Calculations on Ni Σ5(100) twist with two B with our DFT code (PBE) yield a separation work of 4.17 J m-2, a solute segregation energy of -1.51 eV per solute and an embrittling energy of -0.715 eV per solute. Calculations on W Σ5(310) with two B with VASP (PBEsol) yield a separation work of 6.89 J m-2 and an eGB of 0.463 Å.